Computed values

[r²SCAN] Ag8AlSn2 (P-1): resistivity times mean free path along worst axis = 17.7 ×10⁻¹⁶ Ω m²
[r²SCAN] Ba3Au2In4 (#12): unscreened plasma energy of free electrons = 2.67 eV, least unscreened plasma energy over polarisations = 2.02 eV, lowest plasmon = 10.11 eV, plasmonic quality −ε1/ε2 at 633 nm = 0.13, sunlight absorbed by an opaque piece = 45 %, daylight through a 10 nm film = 29 %
[r²SCAN] LaAgIn (#187): electrons per atom (filled shells, La 5d) = 2.1, band centre from the Fermi level (filled shells, La 5d) = -2.05 eV, electrons per atom (filled shells, La 4f) = 0.1, band centre from the Fermi level (filled shells, La 4f) = -1.27 eV, electrons per atom (filled shells, Ag 4d) = 9.7, band centre from the Fermi level (filled shells, Ag 4d) = -5.02 eV
[r²SCAN] Ag2AlBSe4 (#82): elastic constant (C11) = 94.2 GPa, elastic constant (C12) = 57.2 GPa, elastic constant (C13) = 58.8 GPa, elastic constant (C33) = 79.7 GPa, elastic constant (C44) = 15.1 GPa, elastic constant (C66) = 30.3 GPa
[r²SCAN] Rh5Ir2Pt5 (#12): absorption of a small sphere in water (400 to 700 nm) = 7.5 μm²/μm³, absorption of a small sphere in water (700 to 1350 nm) = 1.5 μm²/μm³
[N12] GaRhF6 (#148): mean electronic relative permittivity = 3.087, long-wavelength refractive index (mean over directions) = 1.757, birefringence (extraordinary less ordinary index) = 0.063
[r²SCAN] Nb (#136): calculated band gap = 0.00 eV [experimental value: Nb (Im-3m): band gap 0 eV (a metal, no gap)]
[r²SCAN] V3Mo3Ru (#11): wavelength (dip in reflectance) = 420 nm, reflectance (dip in reflectance) = 59 %
[GGA-PBEsol] Cd2ZnSSe2 (#156), neutral Cd antisite on the Zn site (next to 1 S and 3 Se), 36 atoms per supercell, pure elements as reference: formation energy = 0.16 eV
[PET-OMat-S (machine-learned potential)] Y5Cu4Al (#123): lowest optical phonon at the zone centre (negative if imaginary) = 46.44 cm⁻¹
[GGA-PBEsol] CaMg2CdTe4 (I4/mmm): elastic constant C44 = 23.73 GPa, highest zone-centre vibration of the computed cell = 210.3 cm⁻¹, Poisson's ratio (Hill average) = 0.264, longitudinal speed of sound in a polycrystal = 3.980 km/s, transverse speed of sound in a polycrystal = 2.253 km/s, elastic Debye temperature = 246.4 K
[r²SCAN] Nb3Ru (#63): formation energy = -0.23 eV per atom
[r2SCAN+U] Li2CdUCl8 (#10): electron mass (at 2° from [101]) = 3.2 m_e
[r²SCAN] α-GaO(OH) (#62): mean phonon frequency (Ga) = 235 cm-1, mean phonon frequency (O) = 487 cm-1, mean phonon frequency (H) = 1669 cm-1
[GGA-PBEsol] Li4CuBr5 (#160): hole mass (harmonic mean over directions) = 0.988 m_e
[r²SCAN] La2ZnIn (#225): volume = 29.2 Å³ per atom